DFT results

When AgZnPS₄ [I4̄] (evaluated at temperature T = 300 K) is calculated with DFT-r2SCAN, the phonon frequency below which 50% of the heat is carried is 24 cm^-1 and the phonon frequency below which 90% of the heat is carried is 83 cm^-1.
We ran r²SCAN+U on Ba₃Fe₂PtO₉ [P6₃mc] (evaluated at temperature T = 600 K) and found that its phonon frequency below which 50% of the heat is carried is 58 cm^-1 and its phonon frequency below which 90% of the heat is carried is 189 cm^-1.
We ran DFT-r2SCAN on PtAlO₄ [I4₁md] (evaluated at temperature T = 600 K) and found that its phonon frequency below which 50% of the heat is carried is 88 cm^-1 and its phonon frequency below which 90% of the heat is carried is 198 cm^-1.
We ran DFT-r2SCAN on Dy₂CuB₈O₁₆ [P2₁/c] (evaluated at temperature T = 300 K) and found that its phonon frequency below which 50% of the heat is carried is 72 cm^-1 and its phonon frequency below which 90% of the heat is carried is 352 cm^-1.